Simulation summary

Formula	Symmetry	System	Theory	Volume [Å³/atom]
GaAl2N3	P3m1	-1% biaxial strain in the (0001) plane	rSCAN	10.5